DFT results

## H2CoO2, nanosheet, magnetic moments in a 120° arrangement
DFT-PBEsol results
thickness t measured between outermost atomic centres: 4.089 Å